compound & space group & method & result \\
\hline
Au2Tl3Br7 & I4/mmm & r²SCAN+rVV10 & average Bader volume of Tl 33.0 Å3; average Bader volume of Au 19.0 Å3; average Bader volume of Br 32.8 Å3 \\
YMgSi2 & Pnma & DFT-r2SCAN & average Bader volume of Y 16.8 Å3; average Bader volume of Mg 6.5 Å3; average Bader volume of Si 27.9 Å3 \\
Ba2Pd2Cu & Immm & DFT-r2SCAN & average Bader volume of Ba 27.3 Å3; average Bader volume of Pd 25.8 Å3; average Bader volume of Cu 21.5 Å3 \\
C10H10Fe2O6Se2Sn & P-1 & r²SCAN+rVV10 & average Bader volume of Fe 10.0 Å3; average Bader volume of Sn 19.1 Å3; average Bader volume of H 6.9 Å3; average Bader volume of C 11.5 Å3; average Bader volume of O 19.9 Å3; average Bader volume of Se 26.8 Å3 \\
GaNaTeSe & Cc & r²SCAN+rVV10 & average Bader volume of Na 10.7 Å3; average Bader volume of Ga 16.0 Å3; average Bader volume of Te 48.5 Å3; average Bader volume of Se 39.6 Å3 \\
V5SiB2 & I4/mcm & DFT-r2SCAN & average Bader volume of V 10.0 Å3; average Bader volume of Si 17.4 Å3; average Bader volume of B 10.5 Å3 \\
In6Ag4Ca & I-42m & DFT-r2SCAN & average Bader volume of Ca 16.3 Å3; average Bader volume of Ag 21.8 Å3; average Bader volume of In 27.0 Å3 \\
UIn2HgI6 & P1 & r²SCAN+U & average Bader volume of Hg 38.9 Å3; average Bader volume of In 32.4 Å3; average Bader volume of U 22.0 Å3; average Bader volume of I 51.6 Å3 \\